r2SCAN meta-GGA run on MnFe2 in P-3m1 finished: unit cell volume = 30.31 Å³, number of atoms in the cell = 3
r2SCAN meta-GGA run on YNiPt in P6_3/mmc, #194 finished: volume of the conventional unit cell (Z = 2) = 113.3 Å³
r2SCAN+rVV10 run on SrCd2P2 in P-3m1 finished: conventional cell volume = 118.1 Å³, number of formula units Z = 1
PET-MAD-S 1.6 (machine-learned potential) run on La2AgCu in Pmn21 (remark: doubtful: it relaxed to a cell whose proportions differ from the given one's by over 8%) finished: volume of the unit cell = 212.8 Å³, number of formula units Z = 2
Stillinger-Weber (force field) run on HgCd3S3Se in P3m1 finished: volume of the unit cell = 204.8 Å³, number of formula units Z = 1, volume per atom = 25.60 Å³
r2SCAN meta-GGA run on Ni6Ge2As in P-62m finished: volume of the unit cell = 107.6 Å³, number of atoms in the cell = 9
r2SCAN+D3(BJ) run on Mg2Zn3Al in R-3m finished: unit cell volume (hexagonal axes, Z = 3) = 292.3 Å³, volume per atom = 16.24 Å³
r2SCAN meta-GGA run on Cd5Zn2Se3Te4 in R3m finished: volume of the conventional unit cell (hexagonal axes, Z = 3) = 1282 Å³
revPBE run on smithsonite (zinc(II) carbonate) in R-3c, #167 finished: cell volume (hexagonal axes, 30 atoms) = 303.0 Å³
r2SCAN+rVV10 run on rhodium monotelluride (RhTe) in P2_1/c, #14 finished: volume of the conventional unit cell = 161.0 Å³, number of formula units Z = 4
PET-OMat-S (machine-learned potential) run on Hf3TiIr2Al16 in I4mm finished: unit-cell volume (44 atoms) = 745.3 Å³
r2SCAN meta-GGA run on ZrNi15Sn4 in P4/mmm, #123 finished: unit cell volume = 251.8 Å³, number of atoms in the cell = 20, volume per atom = 12.59 Å³
DFT-LDA run on ordered Al0.25Ga0.75P0.5As0.5 in Fmm2, #42 finished: unit cell volume (32 atoms) = 671.2 Å³, volume per atom = 20.98 Å³
SCAN run on LaPb3 in Pm-3m, #221 finished: volume of the conventional unit cell (4 atoms) = 119.0 Å³, volume per atom = 29.74 Å³
DFT-LDA run on Al in Fm-3m finished: unit cell volume = 63.20 Å³, number of atoms in the cell = 4
r2SCAN meta-GGA run on Mg(OH)2·H2O in Cc finished: volume of the conventional unit cell = 260.2 Å³, number of formula units Z = 4, volume per atom = 8.130 Å³
LDA+U run on KBiZr2O6 in I-42m, #121 finished: volume of the unit cell = 264.8 Å³, number of formula units Z = 2
r2SCAN+rVV10 run on ordered Cs0.25Rb0.75ScS2 in R3m, #160 finished: cell volume V (hexagonal axes) = 1174 Å³, number of atoms in the cell = 48
r2SCAN+SOC run on La3B2N4 in Immm, #71 finished: unit cell volume = 256.4 Å³, number of formula units Z = 2
TM run on Hf2RhAu3 in P4mm finished: cell volume = 104.5 Å³, number of formula units Z = 1, volume per atom = 17.42 Å³
DFT (PBEsol) run on Ag5Pd3Al in Imm2, #44 finished: conventional cell volume (18 atoms) = 280.5 Å³
N12 run on MnFeAgAl3 in I4/mmm, #139 finished: volume of the conventional unit cell = 318.8 Å³, number of formula units Z = 4, volume per atom = 13.28 Å³
DFT (PBEsol) run on C15 ZrV2 finished: cell volume V = 382.3 Å³, number of formula units Z = 8
DFT (PBEsol) run on HfTiMoNi in P4mm, #99 finished: unit cell volume = 61.79 Å³, number of atoms in the cell = 4
GFN1-xTB (tight binding) run on ordered Ge0.75Si0.25 in P3m1, #156 finished: volume of the conventional unit cell = 94.91 Å³, number of atoms in the cell = 4
DFT (PBEsol) run on PbCdTe2 in Pmc2_1, #26 finished: cell volume V (Z = 2) = 306.4 Å³
r2SCAN meta-GGA run on V2CAs in P63/mmc finished: unit cell volume (Z = 2) = 94.16 Å³, volume per atom = 11.77 Å³
SevenNet-l3i5 (machine-learned potential) run on SnGe2Te2Se in P1, #1 finished: unit-cell volume = 345.1 Å³, number of formula units Z = 2, volume per atom = 28.76 Å³
rev-vdW-DF2 run on BaAsF in Cmcm, #63 finished: unit cell volume = 290.1 Å³, number of formula units Z = 4
DFT (PBEsol) run on Mg2Cd2ZnSe5 in I-4m2, #119 finished: cell volume V = 522.6 Å³, number of formula units Z = 2
r2SCAN meta-GGA run on Ta4Mo3S14 in R3, #146 finished: unit cell volume (hexagonal axes) = 1242 Å³, number of atoms in the cell = 63, volume per atom = 19.72 Å³
SevenNet-l3i5 (machine-learned potential) run on ordered Cd0.5Zn0.5S0.75Te0.25 in Pmmm, #47 finished: volume of the conventional unit cell = 168.8 Å³, number of atoms in the cell = 8